{"compound": "Ca2ZnIn3", "space_group": "Cm", "method": "r²SCAN", "reflectance (450 nm) [%]": 61, "reflectance (550 nm) [%]": 61, "reflectance (633 nm) [%]": 60, "reflectance (650 nm) [%]": 59}